Calculated properties

With r2SCAN+rVV10, we obtain for RbTlCuBr6 in P1, no. 1 an effective mass of holes at 8° to the b-axis of 4.7 m0, an effective mass of holes at 18° to the bc-plane normal of 17 m0 and a hole effective mass at 18° from the c axis of 36 m0.